CdGa₄Sb₄S (R3m, no. 160) by r²SCAN+rVV10 and r²SCAN -> mean electronic permittivity 12.70
NiP₂Se₆ (C2, no. 5) by r²SCAN+rVV10 and r²SCAN -> mean electronic permittivity 16.42
RbAuTe (Pmma, no. 51) by DFT-r2SCAN -> mean electronic permittivity 6.20, mean static permittivity 9.0, mean polar phonon 11 meV, mean phonon 10 meV
NaBe₂(BO₃)F₂ (C2, no. 5) by DFT-r2SCAN -> mean electronic permittivity 2.13